{"compound": "Ca1 O6 Ta2", "space_group": "#12", "method": "HSE06", "volume of the conventional unit cell [Å³]": 248.8, "number of atoms in the cell": 18}
{"compound": "Cu8 Ga1", "space_group": "#139", "method": "PET-OMat-S (machine-learned potential)", "cell volume [Å³]": 218.6, "number of atoms in the cell": 18}
{"compound": "cubic antiperovskite Mg₃SbN", "method": "r2SCAN", "volume of the unit cell (5 atoms) [Å³]": 81.65}
{"compound": "C1 W1", "space_group": "#186", "method": "PBE", "unit-cell volume [Å³]": 50.69, "number of formula units Z": 2}
{"compound": "Ag3 Si2 Y1", "space_group": "#191", "method": "PBE", "cell volume V (Z = 1) [Å³]": 114.1}
{"compound": "Ca5Pt2Sn", "space_group": "I4/mcm", "method": "SevenNet-l3i5 (machine-learned potential)", "unit cell volume (32 atoms) [Å³]": 889.7, "volume per atom [Å³]": 27.80}
{"compound": "NbTi3O8", "space_group": "Cm", "method": "PBEsol", "unit cell volume [Å³]": 293.7, "number of atoms in the cell": 24}
{"compound": "Ag1 S3 Ta1", "space_group": "#63", "method": "PET-OMat-S (machine-learned potential)", "volume of the conventional unit cell [Å³]": 377.1, "number of formula units Z": 4}